DFT results

Crystal	Symmetry	Theory	Result
monoclinic Pb2SiSe4	P2_1/c	r2SCAN+rVV10	unit cell volume 794.9 Å³; number of atoms in the cell 28
monoclinic Sc4AsSb2Bi	P2/m	PBEsol	unit cell volume 189.4 Å³; number of formula units Z 1